First-principles data

With DFT (r2SCAN), we obtain for PbSrTa2O6 (P4/mmm) a unit cell volume (10 atoms) of 132.1 Å³.